DFT results

1. CaMg14O16V [Pmmm, no. 47]: r2SCAN+U distance between the nearest magnesium and oxygen atoms 2.00 Å, distance between the nearest vanadium and oxygen atoms 2.07 Å, distance between the nearest calcium and oxygen atoms 2.14 Å
2. BaPdSe2 [Cmcm, no. 63]: r2SCAN+rVV10 EFG Vzz (Ba) -10.0 ×10²¹ V/m², Ba quadrupolar asymmetry parameter ηQ 0.74, Ba quadrupolar coupling magnitude 57.1 MHz, highest Ba NQR frequency 31.1 MHz, EFG Vzz (Se) -26.9 ×10²¹ V/m², Se quadrupolar asymmetry parameter ηQ 0.28
3. Tl3Tm2YS6 [C2/m]: r2SCAN+rVV10 distance between the nearest thulium and sulfur atoms 2.70 Å, distance between the nearest yttrium and sulfur atoms 2.74 Å, distance between the nearest thallium and sulfur atoms 3.19 Å
4. BiK3Se6Tm2 [C2/m, no. 12]: r2SCAN+rVV10 EFG Vzz (Bi) -7.04 ×10²¹ V/m², Bi quadrupolar asymmetry parameter ηQ 0.00, Bi quadrupolar coupling magnitude 71.9 MHz, highest Bi NQR frequency 12.0 MHz
5. 6H-A Ba3NiO9Sb2, at 300 K: r2SCAN+U median phonon mean free path for heat conduction 11 nm, median group velocity vg of the heat carriers 2.6 km/s, median τ of heat-carrying phonons 3.8 ps
6. CrCu2O5 [C2/c, no. 15]: r2SCAN+U largest altermagnetic splitting between spin-up and spin-down bands 0.25 eV, mean altermagnetic spin-splitting energy ⟨ΔE⟩ 0.057 eV, altermagnetic (AM) stabilisation energy ΔE = min(E_non-AM) − min(EAM) 8.0 meV per magnetic atom
7. HgMg3S4 [Pmn21, no. 31], S_Hg center, in the growth that favours it most: r2SCAN with HSE06 band edges energy of formation for net charge +3 with the electron chemical potential at the VBM 1.02 eV, energy of formation for net charge +2 with the electron chemical potential at the VBM 0.84 eV, energy of formation for net charge +1 with the electron chemical potential at the VBM 1.28 eV, energy of formation for net charge 0 with the electron chemical potential at the VBM 2.20 eV, energy of formation for net charge -1 with the electron chemical potential at the VBM 4.29 eV, energy of formation for net charge -2 with the electron chemical potential at the VBM 6.53 eV
8. Ni4Zr [C2/m, no. 12]: r2SCAN shortest Ni–Ni distance 2.34 Å, distance between the nearest zirconium and nickel atoms 2.71 Å